Calculated properties

crystal, space group, method, result
Sc5Se4, #87, r²SCAN+rVV10, volume of the conventional unit cell (18 atoms) 412.7 Å³
Li2MgSn, #194, GGA-PBEsol, conventional cell volume (Z = 2) 170.1 Å³
La3ReO8, #63, PET-OMat-S+D3(BJ) (machine-learned potential), unit-cell volume 673.0 Å³; number of atoms in the cell 48
C6H4BO2Br, #15, r²SCAN+rVV10, volume of the unit cell (56 atoms) 641.8 Å³
Ce3Th4O14, #12, HSE06, unit cell volume (42 atoms) 583.4 Å³
MgSc2Ga, Fm-3m, TPSS, cell volume 319.8 Å³; number of formula units Z 4
AcPdTaO6, #163, r²SCAN, cell volume (18 atoms) 259.2 Å³; volume per atom 14.40 Å³
Ag5F4Br, I4/m, GGA-PBEsol, unit cell volume (20 atoms) 314.3 Å³; volume per atom 15.72 Å³
HfNbNi2, #160, r²SCAN, "unit cell volume (hexagonal axes, 156 atoms) 2284 Å³"
TiSnS4, P-3m1, PBE+D3(BJ), cell volume V 122.2 Å³; number of formula units Z 1
Rb2SnBr4, #123, r²SCAN+rVV10, unit-cell volume 271.2 Å³; number of atoms in the cell 7
Hg4SeTe2S, Pm, Stillinger-Weber (force field), cell volume V 239.3 Å³; number of formula units Z 1